Mg3BN3 (magnesium boron nitride) (P4/mmm, tetragonal), B and Mg on each other's sites, charge: 0 by r²SCAN (remark: ends as another defect, in which an exchanged atom lies far from the site that it was given) -> formation energy of a close antisite pair 2.96 eV
Ru7Sr2O18 (P-1, triclinic), Ru and Sr on each other's sites, charge: 0 by r²SCAN (remark: ends as another defect, in which an exchanged atom lies far from the site that it was given) -> formation energy of a close antisite pair 4.41 eV
CuGd3O6 (P-1, triclinic), Cu and Gd on each other's sites, charge: 0 by r²SCAN (remark: ends as another defect, in which an exchanged atom lies far from the site that it was given) -> formation energy of a close antisite pair 0.99 eV
CoBaOS (Cmcm, orthorhombic), Ba and Co on each other's sites, charge: 0 by r²SCAN (remark: ends as another defect, in which an exchanged atom lies far from the site that it was given) -> formation energy of a close antisite pair 4.39 eV
Ta3BiO9 (P21/m, monoclinic), Bi and Ta on each other's sites, charge: 0 by r²SCAN -> formation energy of a close antisite pair 3.68 eV